Simulation summary

Crystal & Space group & Method & Result \\
\hline
HfTi$_2$ZrSi$_4$ & Pmmm & PBE & unit cell volume 130.2 Å³; number of formula units Z 1; volume per atom 16.28 Å³ \\
KLiBi$_2$O$_6$ & R3 & HSE06+D3 & unit cell volume (hexagonal axes, 30 atoms) 478.8 Å³ \\